{"formula": "lanthanum polyphosphate (LaP₃O₉)", "sg": "No. 20", "xc": "HSE06", "total magnetic moment per formula unit [μB]": 0.00}
{"formula": "Fr₂PuO₄", "sg": "No. 139", "xc": "r2SCAN+U", "total magnetic moment per formula unit [μB]": 0.00}
{"formula": "Ca₃Y", "sg": "No. 129", "xc": "r2SCAN+rVV10", "remark": "the magnetic order is undecided", "total magnetic moment per formula unit [μB]": 0.51}
{"formula": "MnRh", "sg": "No. 221", "xc": "LAK", "remark": "not the ground state", "total magnetic moment per formula unit [μB]": 0.00}
{"formula": "Hf3SbS", "sg": "P4/nmm", "xc": "r2SCAN+D4", "total magnetic moment per formula unit [μB]": 0.00}
{"formula": "Ni₄Be₃", "sg": "No. 123", "xc": "r2SCAN", "total magnetic moment per formula unit [μB]": 0.00}
{"formula": "CdAlSbTe", "sg": "No. 31", "xc": "r2SCAN", "total magnetic moment per formula unit [μB]": 0.00}
{"formula": "Pb₁₅TaTe₂₄", "sg": "No. 1", "xc": "r2SCAN+rVV10", "remark": "the magnetic order is undecided", "total magnetic moment per formula unit [μB]": 1.00}